DFT results

trigonal ThRuP8 [P-31c] | r²SCAN | E_form: -0.58 eV per atom
rhombohedral In4Al3Sb2As5 [R3m], -2.4% biaxial strain in the (10-10) plane | PBEsol | calculated band-gap energy: 0.00 eV
monoclinic Ba2Ca3Pd4 [P21/c] | r²SCAN | Ba 5d PDOS at E_F (states/eV/Ba atom): 0.49 | Ca 3d PDOS at E_F (states/eV/Ca atom): 0.29 | Pd 4d PDOS at E_F (states/eV/Pd atom): 0.074
tetragonal La5PSe4 [I4/mmm] | r2SCAN+rVV10 | interband ε_2 averaged over 800–2500 nm: 3.8
orthorhombic Hf2Co2Si [Cmmm] | r²SCAN (remark: metallic, and in good metals electrons carry most of the heat) | B/G: 2.05 | speed of longitudinal sound waves: 4.50 km s⁻¹ | transverse speed of sound: 2.45 km s⁻¹ | average sound velocity: 2.73 km s⁻¹ | Θ_D: 326 K | minimum lattice thermal conductivity κ_min: 0.84 W/(m K)
rhombohedral AuRhF6 [R-3] | r²SCAN | formation energy relative to the convex hull: 51 meV/atom | cohesive energy: 3.20 eV per atom | density ρ: 6.61 g/cc | formation energy with SOC: -1.441 eV per atom
cubic La12GeSi6 [Im-3] | r²SCAN | ε_2 at 3 eV excluding the intraband (Drude) term: 12 | ε_2 at 5 eV excluding the intraband (Drude) term: 5.3
tetragonal BiIn2Te4 [I4/m] | r2SCAN+rVV10 | 6s orbital population per Bi atom (occupied states): 2.0 | occupied Bi 6s band center relative to the valence band maximum: -10.23 eV | 6p orbital population per Bi atom (occupied states): 2.7 | occupied Bi 6p band center relative to the valence band maximum: -2.07 eV | 5s orbital population per In atom (occupied states): 1.1 | occupied In 5s band center relative to the valence band maximum: -5.61 eV